crystal & symmetry & case & functional & result & experiment \\
\hline
orthorhombic Co3Ga2Ge & Cmmm & - & r2SCAN & energy above hull (E_hull) 56 meV per atom; atomization energy per atom 4.06 eV/atom; N(EF) 0.34 per eV per atom; unrenormalized Sommerfeld coefficient γ0 4.74 mJ/(mol K²); crystallographic density Dx 9.20 g/cc & - \\
Pt2CuSn4 & R-3m & - & r2SCAN & energy above hull (E_hull) 12 meV per atom; atomization energy per atom 4.41 eV/atom; N(EF) 0.34 per eV per atom; unrenormalized Sommerfeld coefficient γ0 5.60 mJ/(mol K²); crystallographic density Dx 10.55 g/cc; formation energy with SOC -0.348 eV/atom & - \\
monoclinic ordered Sc0.25Ga0.75N & Cm & - & r2SCAN & S_vib(50 K) 1.4 J/(mol K); S_vib(100 K) 7.0 J/(mol K); S_vib(200 K) 20.6 J/(mol K); S_vib(298 K) 33.2 J/(mol K); S_vib(600 K) 62.2 J/(mol K); S_vib(1000 K) 86.2 J/(mol K) & - \\
cubic antiperovskite Sr3BiN & - & - & r2SCAN+rVV10 & heat capacity Cv at 50 K 56.0 J/(mol K); heat capacity Cv at 100 K 88.5 J/(mol K); heat capacity Cv at 200 K 111.0 J/(mol K); heat capacity Cv at 298 K 118.0 J/(mol K); heat capacity Cv at 600 K 123.0 J/(mol K); heat capacity Cv at 1000 K 124.0 J/(mol K) & - \\
Yb2Ag7 & Cmcm & - & r2SCAN & energy above hull (E_hull) 0.0 meV per atom; atomization energy per atom 2.91 eV/atom; N(EF) 0.57 per eV per atom; unrenormalized Sommerfeld coefficient γ0 12.15 mJ/(mol K²); crystallographic density Dx 10.11 g/cc; formation energy with SOC -0.235 eV/atom & - \\
α-cadmium sulfate (CdSO4) & Pmn2_1 & P = 4 GPa & PBEsol & wavenumber of the lowest-lying optical phonon at the Brillouin zone centre (negative if imaginary) 61.48 cm^-1; mean linear expansion coefficient α at 300 K 9.977 ppm/°C; Grüneisen constant γ at 300 K 1.146; constant-pressure heat capacity at 300 K 101.58 J/(mol K); S(298.15 K) 121.68 J/(mol K) & CdSO4 (Pmn21) at ambient pressure: heat capacity 100.4 J/(mol K) (single crystal); CdSO4 (rhomb, Pmn21) at ambient pressure: standard entropy 123.1 J/(mol K) (298 K) \\
orthorhombic Ca3Ni2In7 & Cmmm & - & r2SCAN & energy above hull (E_hull) 77 meV per atom; atomization energy per atom 3.10 eV/atom; N(EF) 0.43 per eV per atom; unrenormalized Sommerfeld coefficient γ0 12.2 mJ/(mol K²); crystallographic density Dx 5.98 g/cc & - \\
FePtSi & P63/mmc & - & PBEsol+DMFT & electronic specific-heat coefficient γ 69.18 mJ/(mol K²) & - \\
rhombohedral Li6CuF12 & R-3 & - & r2SCAN & energy above hull (E_hull) 112 meV per atom; atomization energy per atom 3.52 eV/atom; N(EF) 0.59 per eV per atom; unrenormalized Sommerfeld coefficient γ0 26.4 mJ/(mol K²); crystallographic density Dx 2.93 g/cc & - \\
Zr2NbRu5B2 & P4/mbm & - & r2SCAN & energy above hull (E_hull) 0.0 meV per atom; atomization energy per atom 6.85 eV/atom; N(EF) 0.27 per eV per atom; unrenormalized Sommerfeld coefficient γ0 6.3 mJ/(mol K²); crystallographic density Dx 9.65 g/cc & - \\
Ba2Pt4InSb3 & P-4m2 & - & r2SCAN & energy above hull (E_hull) 15 meV per atom; atomization energy per atom 4.57 eV/atom; N(EF) 0.54 per eV per atom; unrenormalized Sommerfeld coefficient γ0 12.8 mJ/(mol K²); crystallographic density Dx 10.53 g/cc; formation energy with SOC -0.855 eV/atom & - \\
rhombohedral TlPbCo2Cl8 & R-3 & - & r2SCAN+U+rVV10 & energy above hull (E_hull) 130 meV per atom; N(EF) 0.34 per eV per atom; unrenormalized Sommerfeld coefficient γ0 9.6 mJ/(mol K²); crystallographic density Dx 4.29 g/cc; formation energy with SOC -0.951 eV/atom & - \\
YbNb(PO4)2 & C2/m & - & r2SCAN & energy above hull (E_hull) 84 meV per atom; atomization energy per atom 5.91 eV/atom; N(EF) 0.67 per eV per atom; unrenormalized Sommerfeld coefficient γ0 19.1 mJ/(mol K²); crystallographic density Dx 4.93 g/cc; formation energy with SOC -2.752 eV/atom & - \\
orthorhombic Mn2Fe3Al3 & Immm & - & r2SCAN & S_vib(50 K) 8.8 J/(mol K); S_vib(100 K) 45.6 J/(mol K); S_vib(200 K) 133.6 J/(mol K); S_vib(298 K) 200.8 J/(mol K); S_vib(600 K) 332.0 J/(mol K); S_vib(1000 K) 432.0 J/(mol K) & - \\
hexagonal ScAlCO & P6_3mc & - & r2SCAN & heat capacity Cv at 50 K 3.2 J/(mol K); heat capacity Cv at 100 K 19.2 J/(mol K); heat capacity Cv at 200 K 51.6 J/(mol K); heat capacity Cv at 298 K 70.4 J/(mol K); heat capacity Cv at 600 K 90.4 J/(mol K); heat capacity Cv at 1000 K 96.4 J/(mol K) & - \\
monoclinic Hf2Ti4C3P3 & C2/c & - & r2SCAN & energy above hull (E_hull) 50 meV per atom; atomization energy per atom 6.51 eV/atom; N(EF) 0.55 per eV per atom; unrenormalized Sommerfeld coefficient γ0 15.5 mJ/(mol K²); crystallographic density Dx 6.95 g/cc; formation energy with SOC -1.138 eV/atom & - \\
orthorhombic ordered YbGe0.75Si0.25 & Pmm2 & - & r2SCAN & energy above hull (E_hull) 5 meV per atom; atomization energy per atom 3.85 eV/atom; N(EF) 0.93 per eV per atom; unrenormalized Sommerfeld coefficient γ0 4.40 mJ/(mol K²); crystallographic density Dx 8.59 g/cc; formation energy with SOC -0.811 eV/atom & - \\
Sr3Zn4In2 & C2/m & - & r2SCAN & energy above hull (E_hull) 28 meV per atom; atomization energy per atom 2.15 eV/atom; N(EF) 0.52 per eV per atom; unrenormalized Sommerfeld coefficient γ0 10.98 mJ/(mol K²); crystallographic density Dx 5.29 g/cc & - \\
FeIr4 & C2/m & -3% biaxial strain in the (001) plane, other dimensions held & PBEsol+DMFT & electronic specific-heat coefficient γ 17.445 mJ/(mol K²) & - \\
monoclinic Eu(OH)2Br & P2_1/m & - & r2SCAN+rVV10 & energy above hull (E_hull) 0.0 meV per atom; atomization energy per atom 4.33 eV/atom; N(EF) 0.28 per eV per atom; unrenormalized Sommerfeld coefficient γ0 4.02 mJ/(mol K²); crystallographic density Dx 5.72 g/cc & - \\
rhombohedral HfTa3O6 & R-3 & - & r2SCAN, quasi-harmonic to first order, at constant pressure, with the electrons' part, if any & CP (r²SCAN, T = 300 K) 195 J/(mol K) & - \\
tetragonal CdNbPt2 & P4/mmm & - & PBEsol+DMFT & electronic specific-heat coefficient γ 4.092 mJ/(mol K²) & - \\
tetragonal Fe4Al3Si & P4/mmm & - & r2SCAN & S_vib(50 K) 6.4 J/(mol K); S_vib(100 K) 35.2 J/(mol K); S_vib(200 K) 112.0 J/(mol K); S_vib(298 K) 176.0 J/(mol K); S_vib(600 K) 304.0 J/(mol K); S_vib(1000 K) 404.0 J/(mol K) & - \\
tetragonal RuCu2Zn5 & I4/mmm & - & r2SCAN & energy above hull (E_hull) 6 meV per atom; atomization energy per atom 2.82 eV/atom; N(EF) 0.31 per eV per atom; unrenormalized Sommerfeld coefficient γ0 5.76 mJ/(mol K²); crystallographic density Dx 8.91 g/cc & - \\
monoclinic Ti2WCu4Al & P2_1/m & - & PBEsol+DMFT & electronic specific-heat coefficient γ 13.440 mJ/(mol K²) & - \\
Zr3Ru2Ir & P4/mmm & - & PBEsol+DMFT & electronic specific-heat coefficient γ 8.784 mJ/(mol K²) & - \\
trigonal Zn2Al & P-3m1 & - & r2SCAN & energy above hull (E_hull) 23 meV per atom; atomization energy per atom 2.16 eV/atom; N(EF) 0.24 per eV per atom; unrenormalized Sommerfeld coefficient γ0 1.68 mJ/(mol K²); crystallographic density Dx 5.85 g/cc & - \\
orthorhombic Sc3Ni & Cmcm & - & PBEsol+DMFT & electronic specific-heat coefficient γ 12.044 mJ/(mol K²) & - \\
monoclinic Ag4Br2Cl2F & C2/m & - & r2SCAN+rVV10 & energy above hull (E_hull) 13 meV per atom; atomization energy per atom 2.80 eV/atom; N(EF) 0.73 per eV per atom; unrenormalized Sommerfeld coefficient γ0 15.39 mJ/(mol K²); crystallographic density Dx 5.84 g/cc & - \\
hexagonal Hf5Si3 & P6_3/mcm & - & r2SCAN, harmonic, at constant volume & constant-volume heat capacity at 298 K (r2SCAN, harmonic approximation) 182.4 J/(mol K) & - \\
hexagonal Sc2Cu17 & P6_3/mmc & - & r2SCAN, quasi-harmonic to first order, at constant pressure, with the electrons' part, if any & CP (r²SCAN, T = 300 K) 466 J/(mol K) & - \\
rhombohedral sodium lutetium sulfide (NaLuS2) & R-3m & - & r2SCAN & S_vib(50 K) 11.6 J/(mol K); S_vib(100 K) 39.6 J/(mol K); S_vib(200 K) 90.4 J/(mol K); S_vib(298 K) 126.0 J/(mol K); S_vib(600 K) 193.2 J/(mol K); S_vib(1000 K) 243.6 J/(mol K) & - \\